Simulation summary

AuSrNa3 (space group Pmmn)
functional: r²SCAN+rVV10
volume of the conventional unit cell (20 atoms): 685.2 Å³

SnAlNb4 (space group I422)
functional: DFT-PBEsol
volume of the conventional unit cell: 217.8 Å³
number of atoms in the cell: 12

cubic trilithium antimonide
functional: rev-vdW-DF2
volume of the conventional unit cell (Z = 4): 282.9 Å³
volume per atom: 17.68 Å³

Fe5Pt (space group P-3m1)
functional: MACE-MPA-0 (machine-learned potential)
volume of the conventional unit cell: 76.93 Å³
number of atoms in the cell: 6

CrPbInF6 (space group P3)
functional: DFT (LDA)
volume of the conventional unit cell: 123.3 Å³
number of formula units Z: 1
volume per atom: 13.70 Å³

Hf3ZrO8 (space group P-4m2)
functional: DFT-PBEsol
volume of the conventional unit cell: 131.4 Å³
number of formula units Z: 1

GaAlIn2S4 (space group I-42m)
functional: DFT-r2SCAN
volume of the conventional unit cell: 366.2 Å³
number of formula units Z: 2

Ta3NaK2O9 (space group P-3m1)
functional: DFT-HSE06
volume of the conventional unit cell: 188.1 Å³
number of formula units Z: 1

ordered Sn0.5Ge0.5Te (space group R-3m)
functional: PET-OMat-S (machine-learned potential)
volume of the conventional unit cell (hexagonal axes, 12 atoms): 358.4 Å³

Ga2Ni3Ba (space group P-1)
functional: SevenNet-l3i5 (machine-learned potential)
remark: doubtful
volume of the conventional unit cell (Z = 2): 230.2 Å³

KO3Br (space group R3m)
functional: PET-OMAD-S (machine-learned potential)
volume of the conventional unit cell (hexagonal axes): 252.6 Å³
number of formula units Z: 3

ordered Ba0.5Sr0.5TiO3 (space group Fm-3m)
functional: DFT-PBE
volume of the conventional unit cell (40 atoms): 504.0 Å³
volume per atom: 12.60 Å³

zinc-blende GaAs (space group F-43m)
functional: DFT-r2SCAN
volume of the conventional unit cell (Z = 4): 182.0 Å³

P2Te3 (space group C2/m)
functional: PBEsol+D3(BJ)
volume of the conventional unit cell: 233.5 Å³
number of formula units Z: 2
volume per atom: 23.35 Å³

In4PAs3 (space group Cm)
functional: DFT-PBE
volume of the conventional unit cell: 460.5 Å³
number of formula units Z: 2

AlNi3LiO8 (space group R-3m)
functional: r²SCAN+U
volume of the conventional unit cell (hexagonal axes, Z = 3): 367.4 Å³